compound & space group & theory & result \\
\hline
Au3Pt4 & R3 & GGA-PBEsol & unit cell volume (hexagonal axes, 21 atoms) 332.2 Å³ \\
CdSn2As2 & R-3m & DFT-LDA & cell volume (hexagonal axes, 15 atoms) 350.9 Å³ \\
B2 BePd & - & r²SCAN & conventional cell volume (2 atoms) 22.24 Å³ \\
Y2AsPO8 & I-4m2 & LAK & unit cell volume (24 atoms) 306.3 Å³ \\
MoWN2 & P3m1 & GGA-PBEsol & unit cell volume 158.3 Å³; number of formula units Z 4; volume per atom 9.894 Å³ \\
LiH3Se2O6 & Pc & GGA-PBE & volume of the unit cell 286.3 Å³; number of atoms in the cell 24 \\
Cd3Se2Te & P3m1 & r²SCAN & volume of the unit cell (6 atoms) 185.4 Å³ \\
AlBNSb & R3m & DFT-LDA & unit cell volume (hexagonal axes, 12 atoms) 170.2 Å³; volume per atom 14.18 Å³ \\
MgCN2 & P63/mmc & r²SCAN & unit-cell volume (8 atoms) 86.88 Å³ \\
WZrSi & Ima2 & PET-MAD-S 1.6 (machine-learned potential) & volume of the unit cell (12 atoms) 198.2 Å³ \\
Sc5SiSe4 & I4/m & GGA-PBEsol & cell volume (Z = 2) 394.2 Å³ \\
Ba2Zn4AlGaCd2 & Amm2 & r²SCAN+rVV10 & unit cell volume 465.7 Å³; number of formula units Z 2 \\